Compound, Symmetry, Functional, Result
Th3P4-type Nd3Te4, -, revPBE, volume of the unit cell (Z = 4) 889.6 Å³; volume per atom 31.77 Å³
trigonal Sc2WO6, "P321, trigonal", DFT (r2SCAN), cell volume V (Z = 3) 315.6 Å³
NiCu4, I4/m, HSE03, volume of the conventional unit cell (Z = 2) 116.1 Å³
c-BAs, -, MACE-MPA-0 (machine-learned potential), conventional cell volume (8 atoms) 111.0 Å³